Computed values

crystal	space group	functional	remark	result
orthorhombic NaLaZr2O6	Amm2, orthorhombic	DFT-PBE	doubtful: the cell isn't fully relaxed	volume of the unit cell 285.8 Å³; number of formula units Z 2
trigonal Os12GeSi11	P3, trigonal	DFT-r2SCAN	-	volume of the conventional unit cell 325.7 Å³; number of formula units Z 1
PtPbSb	P2/m	DFT-r2SCAN	-	unit cell volume 150.7 Å³; number of atoms in the cell 6; volume per atom 25.12 Å³
tetragonal Y3Sc2InN6	P4/mmm, tetragonal	r2SCAN+SOC	-	unit-cell volume 160.0 Å³; number of formula units Z 1
Y5In2As	Ama2	DFT-r2SCAN	-	unit cell volume 887.0 Å³; number of formula units Z 4
RbNpCuS3	Cmcm	MACE-MPA-0 (machine-learned potential)	-	unit-cell volume (24 atoms) 614.3 Å³
L12 YPt3	-	PET-MAD-S 1.6 (machine-learned potential)	-	conventional cell volume (Z = 1) 69.26 Å³; volume per atom 17.31 Å³
InGa5N6	P3m1	revPBE0	-	volume of the conventional unit cell 145.9 Å³; number of formula units Z 1; volume per atom 12.16 Å³
monoclinic Rb2NaRhI4Br2	C2/m, monoclinic	PET-MAD-S 1.6 (machine-learned potential)	-	volume of the unit cell (20 atoms) 754.6 Å³
orthorhombic TiSbO2	Cmc2_1, orthorhombic	r2SCAN+U+rVV10	-	cell volume 2437 Å³; number of formula units Z 40; volume per atom 15.23 Å³
tetragonal In2Al2NAs3	P-4m2, tetragonal	PET-OMat-S+D3(BJ) (machine-learned potential)	-	unit-cell volume (8 atoms) 176.5 Å³
rhombohedral RbInBiH	R3m, rhombohedral	DFT-HSE06	-	unit cell volume (hexagonal axes) 390.6 Å³; number of atoms in the cell 12
tetragonal LiBeAs	P4/nmm, tetragonal	DFT-r2SCAN	-	cell volume V 86.76 Å³; number of atoms in the cell 6
trigonal Cu8Bi	P-3, trigonal	DFT-r2SCAN	-	unit-cell volume 1028 Å³; number of atoms in the cell 72; volume per atom 14.28 Å³
monoclinic CsCr3S5	C2/m, monoclinic	DFT-r2SCAN	-	unit-cell volume 729.0 Å³; number of atoms in the cell 36; volume per atom 20.25 Å³
Sr2AlSbO6	Fm-3m	DFT-r2SCAN	-	unit cell volume (40 atoms) 469.2 Å³
monoclinic PdNi2Sn4	C2/m, monoclinic	DFT-r2SCAN	-	unit-cell volume 262.2 Å³; number of atoms in the cell 14
TaNb7C8	Fmm2	DFT-PBEsol	-	unit cell volume 725.6 Å³; number of formula units Z 4
BaSe2	I4/mmm	AM05	doubtful: it relaxed to a cell whose proportions differ from the given one's by over 8%	volume of the unit cell (Z = 2) 222.5 Å³; volume per atom 37.09 Å³
orthorhombic InB3N4	Amm2, orthorhombic	DFT-HSE06	-	cell volume V (16 atoms) 155.3 Å³; volume per atom 9.707 Å³
CaSn2S3	P-3m1	SevenNet-0 (machine-learned potential)	-	unit cell volume 148.5 Å³; number of formula units Z 1; volume per atom 24.76 Å³
Sc3CAs	Cmcm	PET-OMat-S (machine-learned potential)	-	cell volume V 348.2 Å³; number of atoms in the cell 20; volume per atom 17.41 Å³
rock-salt ZnO	Fm-3m, cubic	DFT-r2SCAN	doubtful	cell volume 78.32 Å³; number of atoms in the cell 8
trigonal Li2Ba3Zr(PO4)4	P-3, trigonal	DFT-r2SCAN	-	volume of the unit cell 373.4 Å³; number of atoms in the cell 26